BaHg2Rb2Se4 (C2/m) was studied in HSE06, where its computed smallest direct band-gap energy Eg,dir equals 1.68 eV, its bandgap calculated with spin–orbit coupling (SOC) equals 1.58 eV and its computed minimum direct band gap with spin-orbit coupling equals 1.58 eV.
AsBGe14Ni16 (Pm) was studied in r²SCAN, where its average volume per atom equals 13.1 A^3/atom.
Within PET-OMat-S (machine-learned potential), a Ga_Hg center (next to 2 Se and 2 Te) in ordered Cd0.5Hg0.5Se0.75Te0.25 (P1) (1 in 8) is found to have a substitution energy E_sub of -0.66 eV.
Within r²SCAN, Ag7BaZn5 (Imm2) is found to have a computed band gap of 0.00 eV.
BiGaIr2Nb2 (I-42d) (on the lattice of Nb2Co2GaBi) was studied in LDA (remark: doubtful), where its CBM effective mass equals 0.18 m0.
Ag3Au2Zn (Cmmm) was studied in r²SCAN, where its bare plasma frequency ωpl equals 8.11 eV, its rms electron group velocity at EF equals 12.7 ×10⁵ m/s, its electrical resistivity times electron MFP equals 9.85 ×10⁻¹⁶ Ω m², its minimum unscreened plasma frequency equals 7.90 eV, its largest principal plasma frequency equals 8.21 eV and its ρλ product along the best axis equals 9.71 ×10⁻¹⁶ Ω m².
Within GGA-PBEsol, the (201) face of Bi5Cu4S10 (C2/m) (remark: perhaps lowered by a distortion) is found to have a surface energy of 0.33 J m⁻².
Ir4Si4Sr3 (I-43m) was studied in r²SCAN, where its shear elastic modulus equals 61.8 GPa, its E equals 160 GPa, its Poisson ratio equals 0.30, its volumetric mass density equals 8.79 g/cm^3, its bulk modulus equals 132 GPa and its universal anisotropy index A^U equals 0.06.
BiKNa2 (Fm-3m) was studied in HSE06, where its computed smallest direct band-gap energy Eg,dir equals 0.54 eV and its bandgap calculated with spin–orbit coupling (SOC) equals 0.00 eV.
Within r2SCAN+rVV10, C14H12F2MgO6 (P21/c) is found to have a C46 of 3.0 GPa.
Within revTPSS, IrNTe (P2_1/c) is found to have an average volume per atom of 15.4 A^3/atom.
AlInLa (P-6m2) was studied in r²SCAN, where its optical absorption per unit volume of a small spherical particle in water between 400 and 700 nm equals 15 μm²/μm³ and its optical absorption per unit volume of a small spherical particle in water between 700 and 1350 nm equals 5.3 μm²/μm³.
Within r2SCAN+rVV10, CuHfSeTe2Tl (Cmcm) is found to have a 5s-projected electron count per Te site in the occupied bands of 1.7, a centroid of the occupied Te 5s PDOS (E_VBM = 0) of -11.51 eV, a 5p-projected electron count per Te site in the occupied bands of 4.5, a centroid of the occupied Te 5p PDOS (E_VBM = 0) of -2.95 eV, a 4p-projected electron count per Se site in the occupied bands of 4.7 and a centroid of the occupied Se 4p PDOS (E_VBM = 0) of -3.82 eV.
Within r²SCAN, CoH8Na5 (Cmmm) is found to have an energy above the convex hull of 49 meV atom⁻¹, a cohesion energy of 2.31 eV per atom and a volumetric mass density of 1.67 g/cm^3.
Within r2SCAN+rVV10, Ag2GeHgS3Te (Cm) is found to have a hole mass along the b-axis of 0.35 m0, a mh at 3° to the (001) plane normal of 1.4 m0 and a hole effective mass at 3° from the a axis of 3.5 m0.
LiRuSiTa (F-43m) was studied in HSE06, where its computed band gap equals 1.13 eV.
Within r2SCAN+rVV10, tetragonal SrHCl(001)/cubic RbHgF3(100) is found to have an interfacial work of separation of 0.55 J m⁻², a smallest cross-interface atomic separation of 2.46 Å and a dipole-induced potential shift at the interface of 1.49 eV.
ordered K0.5Li0.5CuCl2 (I222) was studied in r2SCAN+rVV10, where its CBM effective mass equals 0.65 m0.
NdGeSi (Imma) was studied in r²SCAN, where its shear elastic modulus equals 24.3 GPa, its E equals 65.9 GPa, its Poisson ratio equals 0.36, its volumetric mass density equals 6.21 g/cm^3, its bulk modulus equals 77.2 GPa and its universal anisotropy index A^U equals 1.6.
Ho2O3 (C2/m) was studied in BSE on r2SCAN, where its oxygen K-edge XANES linear dichroic signal equals 1.68 Mb and its BSE depth of the lowest-energy O K-edge XAS peak below the CBM equals 0.8 eV.
Within r²SCAN, S8SbTa3 (P6_3mc) is found to have an imaginary part of the interband dielectric function at 0.5 eV of 14, an imaginary part of the interband dielectric function at 0.75 eV of 8.8, an imaginary part of the interband dielectric function at 1 eV of 3.0, an imaginary part of the interband dielectric function at 1.25 eV of 4.2, an imaginary part of the interband dielectric function at 1.5 eV of 7.8 and an imaginary part of the interband dielectric function at 2 eV of 11.
Within GGA-PBEsol, PbTa2O6 (lead metatantalate) (P4/mmm) (+2.25% uniaxial strain along [001]) (remark: doubtful: two programs disagree under PBEsol) is found to have a lowest zone-centre optic mode frequency (negative when imaginary) of -69.35 1/cm.
Within r²SCAN, FeLa2NiSi2 (P-4m2) is found to have a net magnetic moment μ of 0.00 Bohr magnetons per atom.
Within r2SCAN+rVV10, InSe on HgI2 is found to have an Eb of 9.18 meV Å⁻², a vertical distance between the layers of 3.569 Å and an interface dipole (ID) of -0.011 eV.
Ba4Y3F17 (P1) was studied in r²SCAN, where its average volume per atom equals 14.9 A^3/atom.
Within r2SCAN with HSE06 band edges, a C_P center in MgP2Sn (I-42d) (in the growth that favours it most) (remark: further charges may be stable) is found to have a ΔEf(q = +2) with the Fermi energy at the VBM of 3.96 eV, a ΔEf(q = 0) with the Fermi energy at the VBM of 3.46 eV and a ΔEf(q = -1) with the Fermi energy at the VBM of 3.80 eV.
Within r²SCAN, the (021) surface of Nd2Rh4In3 (Cmce) is found to have a surface energy of 1.28 J m⁻².
Within GGA-PBEsol, Ca2Ga2Sr (P4/mbm) is found to have a N(E) within ~0.4 eV of EF of 0.815 states/eV per atom.
Within r²SCAN, Ba2Pd4InGa3 (P-4m2) is found to have a Vzz(Ba) of 0.38 ×10²¹ V/m², a (Vxx − Vyy)/Vzz at the Ba site of 0.83, a Ba quadrupolar coupling constant CQ (absolute value) of 2.17 MHz, a frequency of the uppermost Ba NQR line of 1.20 MHz, a Vzz(In) of -1.99 ×10²¹ V/m² and a (Vxx − Vyy)/Vzz at the In site of 0.00.
Within r²SCAN, AuInMnPd (F-43m) is found to have a bulk elastic modulus of 127 GPa.
Within r2SCAN+U, Ca2FeO6Pd (P2_1/c) is found to have a formation energy from the elements of -1.96 eV per atom.
Within r2SCAN shifted to the HSE06 gap, BF3Gd2O3 (P2_1/c) is found to have an E_onset (direct absorption, α = 1/μm) of 7.66 eV, a computed absorption threshold measured from the band-gap energy of 0.28 eV, an E_onset (direct absorption, α = 10/μm) of 8.38 eV, an α at 589 nm (direct transitions only) of 0.00 per μm and a photovoltaic efficiency limit of a 0.5 μm film from direct optical transitions of 0.0 %.